Calculated properties

We ran r2SCAN with HSE06 band edges on a Ni atom occupying a Sb lattice site (NiSb) in BiO9Sb3 (space group P2_1/m) (site 4f at 0.47 0.01 0.7) and found that its number of unpaired electrons per defect of charge +3 is 2, its number of unpaired electrons per defect of charge +2 is 1, its number of unpaired electrons per defect of charge 0 is 1, its number of unpaired electrons per defect of charge -2 is 3 and its number of unpaired electrons per defect of charge -3 is 2.

We ran r2SCAN+rVV10 with HSE06 band edges on As vacancy in CdSnAsP (space group I212121) and found that its number of unpaired electrons per defect of charge 0 is 1 and its number of unpaired electrons per defect of charge -1 is 0.00.

We ran r2SCAN with HSE06 band edges on a Mg atom occupying a Ga lattice site (MgGa) in beta-gallium oxide (site 4i at 0.34 0 0.19) (remark: further charges may be stable) and found that its number of unpaired electrons per defect of charge 0 is 1 and its number of unpaired electrons per defect of charge -1 is 0.00.

We ran r2SCAN with HSE06 band edges on Mo on Ta's site in BaTa2O6 (space group P-31m) (remark: further charges may be stable) and found that its number of unpaired electrons per defect of charge +1 is 0.00, its number of unpaired electrons per defect of charge 0 is 1, its number of unpaired electrons per defect of charge -1 is 0.00 and its number of unpaired electrons per defect of charge -2 is 1.

We ran r2SCAN with HSE06 band edges on a Cd-site vacancy (VCd) in Cd4OS3 (space group Pmn2_1) (site 4b at 0.23 0.68 0.0) and found that its number of unpaired electrons per defect of charge +4 is 0.00, its number of unpaired electrons per defect of charge +3 is 1, its number of unpaired electrons per defect of charge +2 is 0.00, its number of unpaired electrons per defect of charge 0 is 0.00 and its number of unpaired electrons per defect of charge -2 is 0.00.

We ran r2SCAN with HSE06 band edges on a N atom occupying a Bi lattice site (NBi) in AlBiNi2Ti2 (space group I-42d) and found that its number of unpaired electrons per defect of charge 0 is 0.00 and its number of unpaired electrons per defect of charge -1 is 1.

We ran r2SCAN with HSE06 band edges on a W interstitial (W_i) in beta-La2O6W (space group P2_12_12_1) (remark: further charges may be stable) and found that its number of unpaired electrons per defect of charge -1 is 1.

We ran r2SCAN+rVV10 with HSE06 band edges on a Se antisite on the Sb site (SeSb) in orthorhombic BiSbSe3 and found that its number of unpaired electrons per defect of charge +1 is 0.00, its number of unpaired electrons per defect of charge 0 is 1 and its number of unpaired electrons per defect of charge -1 is 0.00.

We ran r2SCAN+rVV10 with HSE06 band edges on a Se antisite on the Cd site (SeCd) in Cd3SSe2 (space group Cc) (site 4a at 0.0 0.24 0.51) (remark: further charges may be stable) and found that its number of unpaired electrons per defect of charge +2 is 0.00, its number of unpaired electrons per defect of charge +1 is 1 and its number of unpaired electrons per defect of charge 0 is 0.00.

We ran r2SCAN with HSE06 band edges on interstitial F in Rb2MoO2F4 (space group Ama2) and found that its number of unpaired electrons per defect of charge +1 is 0.00, its number of unpaired electrons per defect of charge 0 is 1 and its number of unpaired electrons per defect of charge -1 is 0.00.